NiCl₂ (nickel dichloride) (space group Fm3̄m); rev-vdW-DF2; volume of the conventional unit cell 220.6 Å³; number of atoms in the cell 12
TcLiO₂F₄ (space group P4̄2₁m); HSE06+D3; volume of the conventional unit cell (Z = 2) 193.4 Å³
Al₄Ni₃Ru₂Ta (space group P4mm); GGA-PBEsol; volume of the conventional unit cell 129.1 Å³; number of formula units Z 1
GaHf₄C₂ (space group Cmcm); r²SCAN; cell volume 439.3 Å³; number of formula units Z 4; volume per atom 15.69 Å³
Mg₂Cd₄PtPd (space group Pmm2); PET-OMAD-S (machine-learned potential); volume of the unit cell (8 atoms) 142.3 Å³
PtNiCa₂O₆ (space group P2₁/c); r²SCAN+U; volume of the conventional unit cell 226.6 Å³; number of atoms in the cell 20
Mg₂Cd₂SeS₃ (space group C2); HISS; volume of the conventional unit cell 392.9 Å³; number of formula units Z 2
Ti₂GeC MAX phase; r²SCAN; unit cell volume 106.3 Å³; number of formula units Z 2
MgC₂ (magnesium dicarbide) (space group P4₂/mnm); PET-MAD-S 1.6 (machine-learned potential); unit cell volume (Z = 2) 77.35 Å³
NaCd11(CN2)12 (space group C2/m); B3LYP; cell volume V 1324 Å³; number of atoms in the cell 96
AlLaMgO₄ (space group I4mm); MACE-MPA-0 (machine-learned potential); cell volume 175.8 Å³; number of formula units Z 2
GaInPSb (space group P3m1); PET-MAD-S 1.6 (machine-learned potential); cell volume V (4 atoms) 108.8 Å³